{"formula": "HfCuP2", "sg": "P4/nmm", "xc": "r²SCAN", "CIELAB lightness L*": 76, "CIELAB a*": 2, "colour coordinate b*": 3, "CIELAB chroma": 4}
{"formula": "C24H24MnN6O8S2", "sg": "P-1", "xc": "HSE", "calculated energy gap [eV]": 2.4}
{"formula": "Ba2Cu3P4", "sg": "Ibam", "xc": "r²SCAN + spin-orbit coupling", "remark": "The undoped crystal's own electrons and holes change the coefficient by 10 μV/K or more up to 10²¹ per cm³ at 300 K, up to 10²¹ at 600 K and up to 10²¹ at 900 K, and the second set's often at heavier doping and lower temperature too. Those values, of which some even have their sign reversed, hang on the overlap, and on giving electrons and holes the same relaxation time. r2SCAN can close a real gap. HSE06 gives these bands no gap", "undoped electrical conductivity over relaxation time along the a axis at 300 K [×10¹⁸ per Ω m s]": 230, "undoped electrical conductivity over relaxation time along the a axis at 600 K [×10¹⁸ per Ω m s]": 220, "undoped electrical conductivity over relaxation time along the a axis at 900 K [×10¹⁸ per Ω m s]": 200, "intrinsic b-axis conductivity normalised by the relaxation time τ at 300 K [×10¹⁸ per Ω m s]": 110, "intrinsic b-axis conductivity normalised by the relaxation time τ at 600 K [×10¹⁸ per Ω m s]": 100, "intrinsic b-axis conductivity normalised by the relaxation time τ at 900 K [×10¹⁸ per Ω m s]": 100}
{"formula": "Hf2TaC2Te", "sg": "P-3m1", "xc": "r²SCAN", "volumetric mass density [g/cc]": 12.44, "cohesive energy E_c [eV atom⁻¹]": 7.14, "DOS at E_F [per eV per atom]": 0.329}